| Crystal | Method | Remark | Result |
|---|---|---|---|
| TiY on a-Al2O3 | r²SCAN | a learned potential made the glass; this method failed a lab check: effective work function on HfO₂ | EWF 3.43 eV |
| Ir3Ta on a-HfO2 | r²SCAN | a learned potential made the glass; this method failed a lab check: effective work function on HfO₂ | EWF 4.39 eV |
| Ta3Mo on a-Al2O3 | r²SCAN | a learned potential made the glass; this method failed a lab check: effective work function on HfO₂ | EWF 3.837 eV |
| crystalline V3MoC4 on a-ZrO2, interfacial oxygen 2 nm⁻² | r²SCAN | a learned potential made the glass; this method failed its lab check | EWF 3.856 eV |
| crystalline Ta on a-Al2O3, interfacial oxygen 7 nm⁻² | r²SCAN | a learned potential made the glass; this method failed its lab check | EWF 3.933 eV |
| Os3Bi on a-ZrO2 | r²SCAN | a learned potential made the glass; this method failed a lab check: effective work function on HfO₂ | EWF 4.250 eV |
| Al3La on a-ZrO2 | r²SCAN | a learned potential made the glass; this method failed a lab check: effective work function on HfO₂ | EWF 3.70 eV |
| Ti3Si on a-ZrO2 | r²SCAN | a learned potential made the glass; this method failed a lab check: effective work function on HfO₂ | EWF 3.758 eV |
| largely disordered BaY on a-Al2O3, interfacial oxygen 2 nm⁻² | r²SCAN | a learned potential made the glass; this method failed its lab check | EWF 3.097 eV |
| V3Ni on a-SiO2 | r²SCAN | a learned potential made the glass | EWF 4.12 eV; vacuum work function of the separated metal slab 4.12 eV; unrelaxed W_sep 1.76 J/m² |
| Ti3Zr on a-ZrO2 | r²SCAN | a learned potential made the glass; this method failed a lab check: effective work function on HfO₂ | EWF 3.718 eV |
| Nb3Lu on a-Al2O3 | r²SCAN | a learned potential made the glass; this method failed a lab check: effective work function on HfO₂ | EWF 3.477 eV |